First-principles data

- BaCdPuO5 in C2/c, No. 15: r2SCAN+U mean Bader charge on barium atoms 1.63 e, mean Bader charge on cadmium atoms 1.29 e, mean Bader charge on plutonium atoms 2.69 e, mean Bader charge on oxygen atoms -1.12 e
- PbCdSn2S4 in C2/m, No. 12: DFT (PBEsol) lowest q = 0 optical phonon frequency ν_opt (minus sign if imaginary) 55.25 cm⁻¹
- ReGa2Sn in P42/mnm, No. 136: r2SCAN+rVV10 density 9.39 g/cc, cohesive energy per atom 4.36 eV/atom
- quartz-type germania, hydrogen in an interstitial position: hybrid DFT (HSE06) spin magnetic moment in the +1 charge state 0 μ_B
- Bi3ScSe6(1 0 -1) surface in P21/m, No. 11, terminated by Bi (out of BiSe) over Se (out of BiSe) and Se: r2SCAN+rVV10 empty surface state depth below EC 0.24 eV, half the trace of the surface stress tensor (tensile positive) 0.9 N/m
- CuGa2S4 in P-42m: DFT (r2SCAN) modulus of rigidity (G) 25.4 GPa, Young's modulus 66.2 GPa, Poisson's ratio 0.30, density 3.88 g/cc, bulk modulus B 55.5 GPa, universal anisotropy index A^U 1.9
- Li3Ti3Ir3Sn2Si in Imm2, No. 44: DFT (r2SCAN) volume 15 Å³ per atom
- BiZnO3 in P-1, No. 2: DFT (r2SCAN) per-atom electron population of the occupied Bi(6s) states 1.4, DOS-weighted average of E − E_VBM over occupied Bi 6s states -8.88 eV, per-atom electron population of the occupied Bi(6p) states 1.2, DOS-weighted average of E − E_VBM over occupied Bi 6p states -4.17 eV, per-atom electron population of the occupied Zn(3d) states 9.9, DOS-weighted average of E − E_VBM over occupied Zn 3d states -4.82 eV
- Sc2Pd3 in Cmcm: DFT (r2SCAN) interband ε2 at 0.5 eV 78, interband ε2 at 0.75 eV 44, interband ε2 at 1 eV 27, interband ε2 at 1.25 eV 15, interband ε2 at 1.5 eV 10, interband ε2 at 2 eV 8.5
- GaAlSb2 in R3m, neutral Al vacancy, Al-rich: r2SCAN+rVV10 formation energy 2.7 eV
- ScMg4NbRh4(0 1 0) surface in Cmmm, No. 65, sites: 2: RPA, on RPBE's structures adsorption energy of CO in the random phase approximation -0.36 eV
- Sc3Rh2In in P4/mmm, No. 123: DFT (r2SCAN) resistivity–mean free path product along the worst axis 21.8 ×10⁻¹⁶ Ω m²